First-principles data

Compound  Space group  Case  Functional  Result
S5Sc7Sn  Cmcm  -  r2SCAN  ΔE_hull 14 meV per atom; cohesive energy (E_coh) 5.33 eV atom⁻¹; total DOS at the Fermi energy 0.74 per eV per atom; γ_bare 22.6 mJ/(mol K²); ρ 3.96 g/cm3; heat of formation with spin-orbit effects included -1.775 eV atom⁻¹
solid CoSb  -  -  r2SCAN  excess volume relative to the pure elements -17.4 %; formation energy relative to the pure elements -8.00 kJ/mol; decomposition energy (compound minus competing phases) 11.2 kJ/mol
Cu4Ni  I4/m  (110) face, 11.9 Å thick layer  PBEsol+DMFT  coefficient of the T-linear term in the electronic heat capacity 6.470 mJ/(mol K²)
Ba2F24Ga4Mg7Rb2  Fd-3m  -  r2SCAN, quasi-harmonic to first order, at constant pressure, with the electrons' part, if any  r2SCAN isobaric heat capacity at 300 K 885 J/(mol K)
ordered Ta0.5Nb0.5W3  Cmmm  -  PBEsol+DMFT  coefficient of the T-linear term in the electronic heat capacity 3.632 mJ/(mol K²)
Pd4PtZr  F-43m  -  PBEsol+DMFT  coefficient of the T-linear term in the electronic heat capacity 9.942 mJ/(mol K²)
Ge2LaRh  Cmcm  -  r2SCAN  vibrational entropy S_vib at T = 50 K 18.8 J/(mol K); vibrational entropy S_vib at T = 100 K 56.8 J/(mol K); vibrational entropy S_vib at T = 200 K 113.6 J/(mol K); vibrational entropy S_vib at T = 298 K 151.2 J/(mol K); vibrational entropy S_vib at T = 600 K 219.2 J/(mol K); vibrational entropy S_vib at T = 1000 K 270.0 J/(mol K)
Ti2W3  R-3m  -  PBEsol+DMFT  coefficient of the T-linear term in the electronic heat capacity 14.705 mJ/(mol K²)
AgCaS4Ta  Cmcm  -  r2SCAN+rVV10  CV,m at 50 K 59.5 J/(mol K); CV,m at 100 K 104.3 J/(mol K); CV,m at 200 K 144.2 J/(mol K); CV,m at 298 K 158.9 J/(mol K); CV,m at 600 K 170.1 J/(mol K); CV,m at 1000 K 172.9 J/(mol K)
CaIr2Ti2  I4/mmm  at 2.5 GPa  PBEsol+DMFT  coefficient of the T-linear term in the electronic heat capacity 10.900 mJ/(mol K²)
V4Ru3Co  P4/mmm  -  PBEsol+DMFT  coefficient of the T-linear term in the electronic heat capacity 63.936 mJ/(mol K²)
F3Mn8O13  P1  -  r2SCAN+U  ΔE_hull 62 meV per atom; total DOS at the Fermi energy 0.04 per eV per atom; γ_bare 2.4 mJ/(mol K²); ρ 4.96 g/cm3
Ca2In3Mg  Fmmm  -  r2SCAN  ΔE_hull 37 meV per atom; cohesive energy (E_coh) 2.65 eV atom⁻¹; total DOS at the Fermi energy 0.40 per eV per atom; γ_bare 5.70 mJ/(mol K²); ρ 4.63 g/cm3
Ag3Ca3Mg2  P63/mcm  -  r2SCAN  ΔE_hull 27 meV per atom; cohesive energy (E_coh) 2.54 eV atom⁻¹; total DOS at the Fermi energy 0.57 per eV per atom; γ_bare 10.64 mJ/(mol K²); ρ 4.08 g/cm3
Ca3PdSr  Amm2  -  r2SCAN  ΔE_hull 45 meV per atom; cohesive energy (E_coh) 2.73 eV atom⁻¹; total DOS at the Fermi energy 0.71 per eV per atom; γ_bare 8.40 mJ/(mol K²); ρ 2.81 g/cm3
Sr5Ca2Zn  Pbam  -  r2SCAN  ΔE_hull 56 meV per atom; cohesive energy (E_coh) 1.84 eV atom⁻¹; total DOS at the Fermi energy 0.79 per eV per atom; γ_bare 14.96 mJ/(mol K²); ρ 2.61 g/cm3